formula; space group; case; method; hole mobility from full matrix elements [cm²/(V s)]
silicon monophosphide; P42/m; carriers: holes; full matrix elements in PBEsol, on HSE06's bands; 38